Calculated properties

Within r2SCAN meta-GGA, Pd4CuAu4 (I4/mmm) is found to have an EFG tensor eigenvalue V<sub>zz</sub> for Cu of 0.79 ×10²¹ V/m² and a Cu-site field-gradient asymmetry parameter of 0.00. Within r2SCAN meta-GGA, Cr<sub>4</sub>LiNiSe<sub>8</sub> (F-43m) is found to have an EFG tensor eigenvalue V<sub>zz</sub> for Li of 0.00 ×10²¹ V/m², an EFG tensor eigenvalue V<sub>zz</sub> for Ni of 0.00 ×10²¹ V/m², an EFG tensor eigenvalue V<sub>zz</sub> for Cr of -0.23 ×10²¹ V/m², a Cr-site field-gradient asymmetry parameter of 0.00, a magnitude of the Cr quadrupole coupling constant of 0.817 MHz and a highest ν<sub>NQR</sub>(Cr) of 0.409 MHz. AlCu<sub>2</sub>GaNi<sub>2</sub>Ti<sub>2</sub> (P-4m2) was studied in r2SCAN meta-GGA, where its EFG tensor eigenvalue V<sub>zz</sub> for Al equals -0.07 ×10²¹ V/m², its Al-site field-gradient asymmetry parameter equals 0.00, its magnitude of the Al quadrupole coupling constant equals 0.232 MHz and its highest ν<sub>NQR</sub>(Al) equals 0.069 MHz. Within r2SCAN meta-GGA, AlErPt (Pnma) is found to have an EFG tensor eigenvalue V<sub>zz</sub> for Al of -1.20 ×10²¹ V/m², an Al-site field-gradient asymmetry parameter of 0.73, a magnitude of the Al quadrupole coupling constant of 4.24 MHz and a highest ν<sub>NQR</sub>(Al) of 1.17 MHz.